Calculated properties

crystal  symmetry  system  functional  remark  result
trigonal Zr₂Ru₃Sn  P3̄m1  -  DFT-PBEsol  -  shear modulus (Hill average) 101.3 GPa; Young's modulus (Hill average) 261.5 GPa; elastic constant C11 343.2 GPa; elastic constant C12 140.3 GPa; elastic constant C13 142.8 GPa; elastic constant C33 329.8 GPa
monoclinic La₆Sb₂AsTe₃  C2/m  -  r2SCAN+rVV10  -  field gradient Vzz (Sb) 1.62 ×10²¹ V/m²; field gradient's asymmetry (Sb) 0.21; quadrupole coupling size (Sb) 21.3 MHz; highest NQR line (Sb) 6.32 MHz; field gradient Vzz (As) -1.15 ×10²¹ V/m²; field gradient's asymmetry (As) 0.82
orthorhombic Zr₂Ni₂Sn  Cmmm  -  DFT-PBEsol  -  density of states within about 0.2 eV of the Fermi level 0.630 states/eV per atom
monoclinic SrBiF₇  P2₁/m  -  DFT-r2SCAN  -  vibrational free energy (50 K) 48 meV/atom; vibrational free energy (100 K) 45 meV/atom; vibrational free energy (200 K) 30 meV/atom; vibrational free energy (298 K) 7 meV/atom; vibrational free energy (600 K) -105 meV/atom; vibrational free energy (1000 K) -310 meV/atom
monoclinic LuIn₇Ga₂₄O₄₈  Cm  -  B3LYP  -  energy of formation -1.9 eV/atom
cubic YPd₂Ag  Fm3̄m  -  DFT-r2SCAN  -  absorption of a small sphere in water (400 to 700 nm) 24 μm²/μm³; absorption of a small sphere in water (700 to 1350 nm) 8.9 μm²/μm³
orthorhombic Ir₅Ga₆  Immm  -  DFT-r2SCAN  -  colour CIELAB (L*) 79; colour CIELAB (a*) -2; colour CIELAB (b*) 12; colour CIELAB (C*) 13
orthorhombic Ca₅Sn  Cmmm  -  DFT-r2SCAN  -  interband ε2 (3 eV) 6.7; interband ε2 (5 eV) 3.5
orthorhombic LaYSc₄  Cmcm  -  DFT-r2SCAN  -  electrons per atom (filled shells, Sc 3d) 1.7; band centre from the Fermi level (filled shells, Sc 3d) -0.80 eV
orthorhombic VPd₂  Immm  neutral vanadium monovacancy (v_V), V-rich chemical potentials  DFT-r2SCAN  -  unrelaxed formation energy 2.31 eV; change of net moment 1.9 μB
monoclinic Hf₂Au₆Zn  C2/m  -  DFT-r2SCAN  -  absorption of a small sphere in water (400 to 700 nm) 14 μm²/μm³; absorption of a small sphere in water (700 to 1350 nm) 5.9 μm²/μm³
tetragonal AgBiOTe  P4/nmm  -  DFT-HSE06  -  calculated band gap 0.6 eV
cubic ScAgZnIn  F4̄3m  -  DFT-r2SCAN  -  energy of formation -0.3 eV/atom
orthorhombic Ag₂CuF₄  Cmmm  -  DFT-r2SCAN  -  magnetisation 0.12 T; spin polarisation at Fermi level -65 %
triclinic BaCu₂(AsO₄)₂  P1̄  -  DFT-HSE06  -  calculated band gap 4.1 eV
monoclinic Zr₂Rh₄Zn₃  C2/m  -  DFT-r2SCAN  -  mean Bader charge (Zr) 1.67 e; mean Bader charge (Rh) -0.94 e; mean Bader charge (Zn) 0.14 e
tetragonal Rb₂LaNb₂O₇Cl  P4/mmm  valence-band holes  r2SCAN+SOC  -  highest power factor over relaxation time (300 K) 27 ×10¹⁰ W/(m K² s); highest power factor over relaxation time (600 K) 42 ×10¹⁰ W/(m K² s); highest power factor over relaxation time (900 K) 49 ×10¹⁰ W/(m K² s)
TlSeS  P21/c  -  PET-MAD-S 1.6 (machine-learned potential)  -  shear modulus (Hill average) 8.84 GPa; Young's modulus (Hill average) 23.79 GPa; Poisson's ratio (Hill average) 0.346; longitudinal speed of sound in a polycrystal 2.511 km/s; transverse speed of sound in a polycrystal 1.218 km/s; elastic Debye temperature 132.2 K
rhombohedral samarium oxyfluoride (SmOF)  R3̄m  fluorine monovacancy (VF)  r2SCAN with HSE06 band edges  further charges may be stable  zero phonon line (hole capture at charge 0) 4.71 eV
tetragonal ordered AlSb₀.₅As₀.₅  I4̄2d  -  DFT-HSE06  -  calculated band gap 1.8 eV
rhombohedral Ba₃Ho₄O₉  R32  -  DFT-r2SCAN  -  largest shear thickness coupling k2 0.1 %; largest clamped film e31f 0.23 C/m²; largest harvesting figure 0.3 GPa
triclinic Bi₄V₂O₁₁  P1̄  chlorine at the oxygen position (Cl_O), 2i, frac. coords. 0.02 0.76 0.49, growth conditions minimizing the defect's E_form  r2SCAN with HSE06 band edges  further charges may be stable  formation energy with Fermi level at valence band top (charge 0) 2.29 eV
Be2Ge2P3Bi  C2  -  DFT-PBEsol  -  bulk modulus 76 GPa
tetragonal FePd₂Ga₇  I4/mmm  -  DFT-r2SCAN  -  bulk modulus 98 GPa
orthorhombic Mg₂Pd₅Bi  Pbam  -  DFT-r2SCAN  -  energy of formation -0.5 eV/atom
hexagonal CoNi₅  P6̄m2  -  PET-OMat-S (machine-learned potential)  -  energy of formation 0.0 eV/atom
orthorhombic AlSiP₃  Pnma  -  DFT-r2SCAN  -  energy of formation -0.4 eV/atom
orthorhombic RbPt₂F₁₁  Ibam  -  DFT-r2SCAN  -  energy above hull 4 meV/atom; cohesive energy 3.21 eV/atom; density 4.53 g/cm³; formation energy with spin-orbit coupling -1.696 eV/atom
orthorhombic BeSnN₂  Pna2₁  -  DFT-r2SCAN  -  electrons per atom (filled shells, Sn 5s) 0.9; band centre from the valence band top (filled shells, Sn 5s) -7.62 eV; electrons per atom (filled shells, Sn 5p) 1.1; band centre from the valence band top (filled shells, Sn 5p) -3.38 eV; electrons per atom (filled shells, N 2p) 4.2; band centre from the valence band top (filled shells, N 2p) -2.79 eV
tetragonal NaRuBr₆  P4₂/m  -  r2SCAN+rVV10  -  nearest neighbours (Ru–Br) 2.47 Å; nearest neighbours (Na–Br) 2.89 Å
TiSi6C7  R3m  -  DFT-PBEsol  -  bulk modulus 212 GPa
orthorhombic lead sulfide (PbS)  Pnma  -  r2SCAN+rVV10  -  mean phonon frequency (Pb) 63 cm-1; mean phonon frequency (S) 186 cm-1